C2H3CuO2 (P21/m) | HSE06 hybrid DFT | computed energy gap 2.78 eV
ordered Cd0.25Hg0.75Te (I-42m), -2% biaxial strain in the (100) plane | HSE06 hybrid DFT | computed minimum direct band gap 0.281 eV | strain energy per atom 4.324 meV per atom | mean in-plane stress σ∥ (positive = tensile) -0.952 GPa
NaLuBi2O6 (R3) | SevenNet-0 (machine-learned potential) | mean atomic volume 15.1 Å^3/atom
ordered ZnGe0.5Si0.5N2 (Pmn21) | HSE06 hybrid DFT | net spin moment 0.00 Bohr magnetons per atom
Hf2TeS6 (C2/m), niobium substitutional on hafnium | HSE06 hybrid DFT | E(0/+1) - E_VBM 1.02 eV | E_CBM - E(0/+1) 0.73 eV | E(-1/0) - E_VBM 1.44 eV | E_CBM - E(-1/0) 0.32 eV
HfSn3SSe7 (P3m1), +1.2% biaxial strain in the (0001) plane | r2SCAN+D3(BJ) | mean atomic volume 26.0 Å^3/atom
ordered HfPtZn0.75Hg0.25 (P-1) | DFT (PBEsol) | bulk modulus B 173 GPa
BiSb3S6 (C2/c) | r2SCAN meta-GGA | computed energy gap 0.00 eV